MACE-MPA-0 (machine-learned potential) run on Rh2Pt (space group I4/mmm, no. 139) finished: unit cell volume (Z = 2) = 87.58 Å³, volume per atom = 14.60 Å³